Calculated properties

## Na6Ca4(O2)(SO4)6 (P3)
r2SCAN meta-GGA results
energy gain upon hole self-trapping: 1.89 eV
self-trapped hole level depth: 3.87 eV